Simulation summary

At the r2SCAN+rVV10 level, a Pt₆Si₅(001) (P2₁/m)/B₆As(01-12) (R-3m) junction shows a shortest nearest-neighbor distance across the interface of 1.93 Å and an interface dipole potential of 0.168 eV.

At the r2SCAN+rVV10 level, a Pt(100) (Fm-3m)/K₂MgH₄(001) (I4/mmm) junction shows a shortest nearest-neighbor distance across the interface of 1.64 Å and an interface dipole potential of 5.30 eV.

At the r2SCAN+rVV10 level, a TiAl(101) (P4/mmm)/GeSb₂Te₄(0001) (R-3m) junction shows a shortest nearest-neighbor distance across the interface of 2.69 Å.

At the r2SCAN+rVV10 level, a TaB(010) (Cmcm)/InGaP₂(112) (P-4m2) [zincblende (110)] junction shows a shortest nearest-neighbor distance across the interface of 2.34 Å and an interface dipole potential of -0.147 eV.

At the r2SCAN+rVV10 level, a Cu₃NbS₄(100) (P-43m)/Bi₂TeO₆(010) (Cmce) junction shows a shortest nearest-neighbor distance across the interface of 1.98 Å.

At the r2SCAN+rVV10 level, a ZrO₂(100) (Pca2₁)/NdAlO₃(01-12) (R-3c) junction, coincidence cell 3 shows a shortest nearest-neighbor distance across the interface of 1.99 Å.

According to r2SCAN+rVV10, a Pt(110) (Fm-3m)/Sc₂Te₃(001) (Fddd) junction has a shortest nearest-neighbor distance across the interface of 2.54 Å and an interface dipole potential of 0.77 eV.

At the r2SCAN+rVV10 level, a TmIn₃(110) (Pm-3m)/AgInTe₂(110) (I-42d) junction shows a shortest nearest-neighbor distance across the interface of 2.73 Å and an interface dipole potential of -0.93 eV.